| Formula | Symmetry | System | Functional | Remark | Result |
|---|---|---|---|---|---|
| scandium sesquisulfide | Fddd | temp. 600 K | r²SCAN | - | a-axis lattice thermal conductivity 2.7 W/m-K; b-direction phonon thermal conductivity k_ph 2.6 W/m-K; κ_L,c 2.6 W/m-K |
| WTeSe/ZrNBr vdW heterojunction | - | - | HSE06 with r2SCAN's spin-orbit shift | - | calculated bandgap of the bottom layer 2.58 eV; calculated bandgap of the top layer 1.49 eV |
| Na2CeCuCl8 | P-1 | - | r2SCAN+U+rVV10 | - | E_f -1.8 eV/atom |
| molybdenum(VI) tetrachloride oxide | I4 | P dopant on an O site, substitution level 1/4 | DD-r2SCANH | doubtful: the run may have ended in a false, metastable or unconverged electronic or spin state | calculated largest energy gap near the Fermi level 0.877 eV |
| K2HfH6 | P-62m | - | RPA@r2SCAN | - | E_f -0.4 eV/atom |
| Sr4FePtO8 | Cmmm | - | HSE06 | - | calculated lowest direct bandgap 0.93 eV; mass density 6.40 g/cm³; formation energy with respect to competing phases 19 meV/atom |
| Tm(10-10) grown on trigonal Pr2O3(01-11) | - | - | r2SCAN+rVV10 | - | shortest distance across the interface 2.10 Å; interface dipole potential 1.62 eV |
| SrGaN | P4/nmm | - | MACE-MPA-0 (machine-learned potential) | - | min. optical phonon freq. at Γ (imag. as negative) 65.54 cm⁻¹ |
| Rb2CeCuF8 | P-1 | - | r2SCAN shifted to the HSE06 gap | - | RI (long-wavelength limit) 1.57; clamped-ion dielectric permittivity ε(∞) 2.48; n at 589 nm 1.61; zero-frequency electronic birefringence Δn(0) 0.080; double refraction for 589 nm light 0.115; reciprocal dispersive power 18 |
| SnBrF (130) | Pna21 | - | r²SCAN | - | surface energy per unit area 0.1 J m⁻² |
| silver tetracyanoborate | P-43m | P dopant on a N site, substitution level 1/16 | HSE06 | - | calculated largest energy gap near the Fermi level 5.159 eV; calculated energy of the lowest unoccupied state relative to the highest occupied state 5.159 eV |
| Bi2Ge2O7 | C2/m | holes | HSE06 with spin–orbit coupling | - | thermopower S with 1e+18 carriers/cm³ at 900 K 716 uV/K; thermopower S with 1e+19 carriers/cm³ at 900 K 518 uV/K; thermopower S with 1e+20 carriers/cm³ at 900 K 322 uV/K; thermopower S with 1e+21 carriers/cm³ at 900 K 141 uV/K |
| Rb2NaScBr6 | I4/m | - | MS0 | - | calculated largest energy gap near the Fermi level 3.943 eV; calculated energy of the lowest unoccupied state relative to the highest occupied state 3.943 eV |
| Sc3MgCu2 | P4/mmm | - | r²SCAN | - | electron–phonon mass-enhancement parameter λ 0.53; relative contribution of the three lowest phonon branches to λ 62 %; T_c 0.79 K; T_c (anisotropic) 1.1 K; superconducting transition temperature from the McMillan formula 0.97 K; superconducting transition temperature from the Allen–Dynes formula 1.0 K |
| PdCu4Au | P21/m | - | r²SCAN | - | mean atomic volume 13 Å3/atom |
| Y5Si3(0001) grown on PdAs2(111) | - | - | r2SCAN+rVV10 | - | work of separation (WoS) 3.45 J m⁻²; shortest distance across the interface 2.45 Å; ΔΦ (film relative to the substrate) -2.39 eV |
| anatase TiO2 | I41/amd | Al on Ti's site next to a vacancy of O | r²SCAN | - | binding energy ((Al(Ti)–V(O))^2+ from Al(Ti)^0 + V(O)^2+, positive = bound) 0.24 eV; binding energy ((Al(Ti)–V(O))^+ from Al(Ti)^- + V(O)^2+, positive = bound) 0.41 eV |
| K2RuF8 | C2/m | - | r²SCAN | - | E_hull 31 meV/atom; crystal binding energy relative to isolated atoms 3.63 eV/atom; mass density 2.81 g/cm³ |
| Ti5VAlC3 | R3m | - | BEEF-vdW | - | average DOS within approximately ±0.2 eV of the Fermi level 0.627 states/eV per atom; largest atomic spin magnetic moment 0.083 μ_B |
| Nb3Cu5 | P4/mmm | - | r²SCAN | - | mass density 8.868 g/cm³; mean distance to the closest neighbouring atom 2.610 Å; cell parameter a 2.734 Å; lattice parameter c 14.94 Å; average distance from the Nb site to its first coordination shell 2.851 Å |
| ZrRhIn5 | P4/mmm | - | r²SCAN | - | temperature coefficient of resistivity at 300 K 0.35 % per K; ρ(77 K) 4.0 μΩ cm; 8 nm wire resistivity at 300 K along the best of three axes 30 μΩ cm; current-weighted electron mean free path at 300 K 8.8 nm; Drude momentum relaxation time at 300 K 9.9 fs; electronic part of the thermal conductivity at 300 K derived from the electrical resistivity via the W–F law 36 W/m-K |
| Rb2Ge3P3 | C2/m | - | r2SCAN+rVV10 | - | electron DOS mass m_de 1.5 m_0; effective conduction band density of states (300 K) 4.8e+19 cm^-3; splitting between the lowest and second-lowest conduction bands 0.26 eV; hole effective mass 1.6 m_0; density-of-states mass m_d* for holes 2.8 m_0; hole effective density of states (Nv) at 300 K 1.2e+20 cm^-3 |
| Pa-3 ZnSe2(110) on I-42d CuInSe2(101) | - | - | r2SCAN+rVV10 with HSE06 band edges | - | E_v(film) - E_v(substrate) 0.261 eV; E_c(film) - E_c(substrate) 1.17 eV |
| Ta2FePd | P4/mmm | - | r2SCAN with spin–orbit coupling | - | Ta orbital moment for magnetization along the c axis 0.003 μ_B; Fe orbital moment for magnetization along the c axis 0.058 μ_B; Pd orbital moment for magnetization along the c axis -0.006 μ_B; iron orbital moment m_orb for S ∥ a 0.048 μ_B; palladium orbital moment m_orb for S ∥ a 0.007 μ_B |